Calculated properties

DFT-r2SCAN gives In3Rh4Mn (space group No. 123) an electron occupation of the 5p subshell per indium atom of 2.1 and a mean energy of the filled indium 5p states measured from the Fermi level of -3.98 eV.
r2SCAN+U predicts that In2MnF8 (space group No. 12) has an electron occupation of the 2p subshell per fluorine atom of 5.6 and a centre of gravity of the occupied F 2p states with respect to the top of the valence band of -4.32 eV.
r2SCAN+rVV10 gives Fr2Fe3S4 (space group Ibam) an electron occupation of the 3d subshell per iron atom of 6.5, a centre of gravity of the occupied Fe 3d states with respect to the top of the valence band of -3.39 eV, an electron occupation of the 3p subshell per sulfur atom of 5.0 and a centre of gravity of the occupied S 3p states with respect to the top of the valence band of -3.98 eV.
DFT-r2SCAN gives NiPdAl2 (space group P4/mmm) an electron occupation of the 3d subshell per nickel atom of 9.0, a mean energy of the filled nickel 3d states measured from the Fermi level of -2.34 eV, an electron occupation of the 4d subshell per palladium atom of 9.4, a mean energy of the filled palladium 4d states measured from the Fermi level of -4.18 eV, an electron occupation of the 3p subshell per aluminum atom of 2.3 and a mean energy of the filled aluminum 3p states measured from the Fermi level of -4.48 eV.
DFT-r2SCAN gives InZn4Pt5 (space group No. 123) an electron occupation of the 5d subshell per platinum atom of 9.3, a mean energy of the filled platinum 5d states measured from the Fermi level of -3.54 eV, an electron occupation of the 3d subshell per zinc atom of 10, a mean energy of the filled zinc 3d states measured from the Fermi level of -7.48 eV, an electron occupation of the 5s subshell per indium atom of 1.0 and a mean energy of the filled indium 5s states measured from the Fermi level of -7.55 eV.
DFT-r2SCAN predicts that HgRa3Ge2O8 (space group No. 164) has an electron occupation of the 5d subshell per mercury atom of 9.9, a centre of gravity of the occupied Hg 5d states with respect to the top of the valence band of -4.88 eV, an electron occupation of the 4s subshell per germanium atom of 0.5, a centre of gravity of the occupied Ge 4s states with respect to the top of the valence band of -6.24 eV, an electron occupation of the 4p subshell per germanium atom of 1.0 and a centre of gravity of the occupied Ge 4p states with respect to the top of the valence band of -3.19 eV.
r2SCAN+rVV10 gives GaAgGe2Se6 (space group No. 9) an electron occupation of the 4d subshell per silver atom of 9.9, a centre of gravity of the occupied Ag 4d states with respect to the top of the valence band of -2.90 eV, an electron occupation of the 4s subshell per gallium atom of 1.0, a centre of gravity of the occupied Ga 4s states with respect to the top of the valence band of -7.22 eV, an electron occupation of the 4p subshell per gallium atom of 1.7 and an electron occupation of the 4s subshell per germanium atom of 1.3.
DFT-r2SCAN predicts that Pt2NiSc (space group No. 123) has an electron occupation of the 3d subshell per scandium atom of 1.9, a mean energy of the filled scandium 3d states measured from the Fermi level of -3.05 eV, an electron occupation of the 3d subshell per nickel atom of 8.8, a mean energy of the filled nickel 3d states measured from the Fermi level of -1.64 eV, an electron occupation of the 5d subshell per platinum atom of 9.0 and a mean energy of the filled platinum 5d states measured from the Fermi level of -3.62 eV.
r2SCAN+U gives AgMo2O2(PO4)(P2O7) (space group P21/c) an electron occupation of the 2p subshell per oxygen atom of 4.9 and a centre of gravity of the occupied O 2p states with respect to the top of the valence band of -4.30 eV.
r2SCAN+rVV10 predicts that Y2CaSb2 (space group No. 127) has an electron occupation of the 4d subshell per yttrium atom of 2.2, a mean energy of the filled yttrium 4d states measured from the Fermi level of -2.17 eV, an electron occupation of the 5s subshell per antimony atom of 1.6, a mean energy of the filled antimony 5s states measured from the Fermi level of -9.66 eV, an electron occupation of the 5p subshell per antimony atom of 4.0 and a mean energy of the filled antimony 5p states measured from the Fermi level of -2.86 eV.
DFT-r2SCAN predicts that NbSiSb (space group No. 129) has an electron occupation of the 5p subshell per antimony atom of 3.2 and a mean energy of the filled antimony 5p states measured from the Fermi level of -3.80 eV.
DFT-r2SCAN predicts that SnInMg2La (space group No. 63) has an electron occupation of the 5d subshell per lanthanum atom of 2.6, a mean energy of the filled lanthanum 5d states measured from the Fermi level of -1.69 eV, an electron occupation of the 4f subshell per lanthanum atom of 0.1, a mean energy of the filled lanthanum 4f states measured from the Fermi level of -1.37 eV, an electron occupation of the 5s subshell per indium atom of 1.4 and a mean energy of the filled indium 5s states measured from the Fermi level of -5.13 eV.